## Sr3LaV2O8 in Amm2, no. 38
r2SCAN+U results
mean net atomic charge of Sr from Bader analysis: 1.59 e
mean net atomic charge of La from Bader analysis: 2.09 e
mean net atomic charge of V from Bader analysis: 2.06 e
mean net atomic charge of O from Bader analysis: -1.37 e

## C16H12N4O2S in P-1, no. 2
r2SCAN+rVV10 results
mean net atomic charge of O from Bader analysis: -0.52 e
mean net atomic charge of N from Bader analysis: -0.91 e
mean net atomic charge of S from Bader analysis: 1.50 e

## C19H12CoN4O4 in Cc, no. 9
r2SCAN+rVV10 results
mean net atomic charge of Co from Bader analysis: 1.38 e
mean net atomic charge of C from Bader analysis: 0.34 e
mean net atomic charge of O from Bader analysis: -1.26 e
mean net atomic charge of N from Bader analysis: -1.10 e
mean net atomic charge of H from Bader analysis: 0.13 e

## Co4RhIr3 in C2/m
DFT (r2SCAN) results
mean net atomic charge of Co from Bader analysis: 0.31 e
mean net atomic charge of Rh from Bader analysis: 0.02 e
mean net atomic charge of Ir from Bader analysis: -0.41 e

## VWCrMn in F-43m, no. 216
DFT (r2SCAN) results
mean net atomic charge of V from Bader analysis: 0.87 e
mean net atomic charge of W from Bader analysis: -0.48 e
mean net atomic charge of Cr from Bader analysis: 0.04 e
mean net atomic charge of Mn from Bader analysis: -0.42 e

## Y2HfAu6 in C2/m
DFT (r2SCAN) results
mean net atomic charge of Y from Bader analysis: 1.80 e
mean net atomic charge of Hf from Bader analysis: 1.87 e
mean net atomic charge of Au from Bader analysis: -0.91 e

## Mg2Ni2Ge in Immm, no. 71
DFT (r2SCAN) results
mean net atomic charge of Mg from Bader analysis: 1.58 e
mean net atomic charge of Ni from Bader analysis: -1.21 e
mean net atomic charge of Ge from Bader analysis: -0.73 e

## ZrRu6Ga5 in Cmmm, no. 65
DFT (r2SCAN) results
mean net atomic charge of Zr from Bader analysis: 1.62 e
mean net atomic charge of Ru from Bader analysis: -0.64 e
mean net atomic charge of Ga from Bader analysis: 0.45 e

## TlCeS2 in R-3m, no. 166
r2SCAN+rVV10 results
mean net atomic charge of Tl from Bader analysis: 0.60 e
mean net atomic charge of Ce from Bader analysis: 1.87 e
mean net atomic charge of S from Bader analysis: -1.23 e

## GaGeBr5 in Cc, no. 9
r2SCAN+rVV10 results
mean net atomic charge of Ga from Bader analysis: 1.40 e
mean net atomic charge of Ge from Bader analysis: 1.01 e
mean net atomic charge of Br from Bader analysis: -0.48 e

## Ga4SnS7 in Pmn21, no. 31
DFT (r2SCAN) results
mean net atomic charge of Ga from Bader analysis: 1.32 e
mean net atomic charge of Sn from Bader analysis: 1.11 e
mean net atomic charge of S from Bader analysis: -0.91 e

## Ac2FeSbO7 in Imma
r2SCAN+U results
mean net atomic charge of Fe from Bader analysis: 1.95 e
mean net atomic charge of Ac from Bader analysis: 2.28 e
mean net atomic charge of Sb from Bader analysis: 3.01 e
mean net atomic charge of O from Bader analysis: -1.36 e

## Ba6Ag5Au in Cmmm, no. 65
DFT (r2SCAN) results
mean net atomic charge of Ba from Bader analysis: 1.15 e
mean net atomic charge of Ag from Bader analysis: -1.10 e
mean net atomic charge of Au from Bader analysis: -1.39 e

## Ba2CaMg in P4/mmm, no. 123
DFT (r2SCAN) results
mean net atomic charge of Ba from Bader analysis: 0.79 e
mean net atomic charge of Ca from Bader analysis: -0.43 e
mean net atomic charge of Mg from Bader analysis: -1.15 e

## C16H12BrN3S in P-1
r2SCAN+rVV10 results
mean net atomic charge of C from Bader analysis: 0.13 e
mean net atomic charge of N from Bader analysis: -1.32 e
mean net atomic charge of S from Bader analysis: 1.45 e
mean net atomic charge of Br from Bader analysis: -0.07 e

## Sr3Pd3Zn in Cmcm, no. 63
DFT (r2SCAN) results
mean net atomic charge of Sr from Bader analysis: 1.28 e
mean net atomic charge of Pd from Bader analysis: -1.24 e
mean net atomic charge of Zn from Bader analysis: -0.13 e